| Compound | Space group | Case | Method | Work function [eV] |
|---|---|---|---|---|
| Ti3Tc | Immm | (013) surface | r²SCAN | 3.7 |
| ordered Hf0.8Ti0.2N | I4/m, no. 87 | (110) facet, terminated by HfN over TiN | r²SCAN | 2.5 |